SrCo2As2 [I4/mmm] by PBEsol -> cell volume V (Z = 2) 177.9 Å³, volume per atom 17.79 Å³
ThNbC2 [Pnma] by r²SCAN -> unit cell volume (16 atoms) 241.3 Å³, volume per atom 15.08 Å³
WOs3 [Pmmn] by r²SCAN -> volume of the unit cell 115.7 Å³, number of atoms in the cell 8, volume per atom 14.46 Å³
La3Y3ScPd3 [P63mc] by PBE -> cell volume V 562.4 Å³, number of atoms in the cell 20, volume per atom 28.12 Å³
Ba3Co2H12 [P-3m1] by PBE -> volume of the conventional unit cell 214.7 Å³, number of formula units Z 1, volume per atom 12.63 Å³
Sc2SnSe [Cmcm] by PBEsol -> unit cell volume 343.0 Å³, number of atoms in the cell 16, volume per atom 21.44 Å³
ZrICl [P3m1] by r²SCAN+rVV10 -> volume of the conventional unit cell 78.18 Å³, number of atoms in the cell 3
Fe2GaO2(BO3) [Pbam] by r²SCAN+U -> unit cell volume (36 atoms) 355.0 Å³, volume per atom 9.860 Å³
antifluorite Ag2Te by r²SCAN+rVV10 -> cell volume V 294.4 Å³, number of atoms in the cell 12
Fe2CoGa [F-43m] by HSE06 -> unit cell volume 203.6 Å³, number of atoms in the cell 16, volume per atom 12.72 Å³
PuNi3-type YNi3 by r²SCAN -> unit-cell volume (hexagonal axes) 508.3 Å³, number of atoms in the cell 36
ordered Hf0.5Zr1.5Pd [P4mm] by vdW-DF-cx -> cell volume V 116.0 Å³, number of atoms in the cell 6
BaBrI [P4/nmm] by r²SCAN -> unit cell volume (Z = 2) 234.1 Å³
MgZrNi4 [F-43m] by LDA -> unit cell volume 301.9 Å³, number of formula units Z 4
Nb4ZrC4 [I4/m] by r²SCAN -> volume of the conventional unit cell (Z = 2) 231.0 Å³
K2CdHgSb2 [P-6m2] by mBEEF -> unit cell volume 210.8 Å³, number of formula units Z 1
NbFeBe [Imma] by PBEsol -> unit cell volume 141.6 Å³, number of atoms in the cell 12
La2Rh4ZnAs3 [P-4m2] by r²SCAN -> unit cell volume 183.7 Å³, number of formula units Z 1
ScInO3 [R32] by SevenNet-l3i5 (machine-learned potential) -> unit cell volume (hexagonal axes) 378.8 Å³, number of atoms in the cell 30, volume per atom 12.63 Å³
RhPdGe2 [Pmn21] by r²SCAN -> unit cell volume 124.4 Å³, number of atoms in the cell 8
KNbS3 [R3m] by MACE-MPA-0 (machine-learned potential) -> unit cell volume (hexagonal axes) 364.7 Å³, number of atoms in the cell 15
ScInS3 [Cmc21] by r²SCAN+D3(BJ)-ATM+SOC -> unit cell volume (Z = 4) 467.7 Å³, volume per atom 23.38 Å³
KIrTe2 [R-3m] by LDA -> unit cell volume (hexagonal axes) 320.3 Å³, number of atoms in the cell 12, volume per atom 26.69 Å³
Mg4TeS3 [Pm-3m] by PBEsol -> unit cell volume (8 atoms) 157.4 Å³
Cs3KTa3BiO12 [R-3m] by r²SCAN -> unit cell volume (hexagonal axes) 845.1 Å³, number of formula units Z 3
Sn2Ge2Si3 [R3m] by BEEF-vdW -> unit-cell volume (hexagonal axes, 42 atoms) 1086 Å³, volume per atom 25.85 Å³
NbBiCl [P3m1] by PBE+D3(BJ) -> unit cell volume (3 atoms) 68.01 Å³, volume per atom 22.67 Å³
GeO [P212121] by r²SCAN -> volume of the unit cell (Z = 8) 248.3 Å³
BaBe2P2 [P-3m1] by BEEF-vdW -> conventional cell volume (Z = 1) 94.16 Å³
Ca5Sb2Te2 [Cmce] by r²SCANh -> cell volume 1137 Å³, number of formula units Z 4, volume per atom 31.57 Å³
Ba3Hf2O7 [I4/mmm] by r²SCAN -> unit cell volume (24 atoms) 379.9 Å³
BaCo2GeO6 [Pbcm] by r²SCAN+U -> unit cell volume 519.6 Å³, number of atoms in the cell 40